Calculated properties

Compound	Symmetry	Theory	Result
CaCrF5	C2/c	r2SCAN+U	splitting between the top valence band and the next same-spin band 0.10 eV
Zr2MnK3Te6	C2/m, #12	r2SCAN+rVV10	splitting between the top valence band and the next same-spin band 0.54 eV
perovskite MnNaF3	-	r2SCAN+U	splitting between the top valence band and the next same-spin band 0.00 eV
N2H8MnCl6	I4/m, #87	r2SCAN+U+rVV10	splitting between the top valence band and the next same-spin band 0.00 eV
Pt3MnO8	R-3m, #166	r2SCAN+rVV10	splitting between the top valence band and the next same-spin band 0.07 eV
Cs3UCl7	Cm	r2SCAN+U	splitting between the top valence band and the next same-spin band 0.04 eV; E_VBM − E_VBM(opposite spin) 0.40 eV
Cr4Co3LaO12	Im-3, #204	r2SCAN+U	splitting between the top valence band and the next same-spin band 0.00 eV
NpScLi2F8	C2, #5	r2SCAN	splitting between the top valence band and the next same-spin band 0.01 eV
OsBiSr2O6	C2/m, #12	r2SCAN	splitting between the top valence band and the next same-spin band 0.03 eV
IrFeLaO6	P312, #149	r2SCAN+U	splitting between the top valence band and the next same-spin band 0.00 eV
Cu2Pb2Br7	C2/m, #12	r2SCAN+rVV10	splitting between the top valence band and the next same-spin band 0.00 eV
TiTlRb2I6	P-1, #2	r2SCAN+U+rVV10	splitting between the top valence band and the next same-spin band 0.00 eV